KLiSi2O5 (P21) by r²SCAN → unit cell volume 235.3 Å³, number of formula units Z 2
ZrSnTe4 (P2/m) by HSE06+D3(BJ) → cell volume (Z = 1) 177.2 Å³
Mo3P (I-42m) by PET-OMat-S (machine-learned potential) → conventional cell volume 467.7 Å³, number of atoms in the cell 32
InBAs2 (P3m1) by PET-OMat-S (machine-learned potential) → conventional cell volume (4 atoms) 83.93 Å³, volume per atom 20.98 Å³